Simulation summary

Compound  Space group  Method  Formation energy [eV/atom]
AgAl₇Ba₂  P4̄m2, no. 115  r2SCAN  -0.27
Ag₃HfKS₄  P4̄3m, no. 215  r²SCAN+rVV10  -0.88
CScSnZr  P6₃mc, no. 186  HSE06  -0.88
Ga₂RhRu  P4/mmm, no. 123  PBEsol  -0.55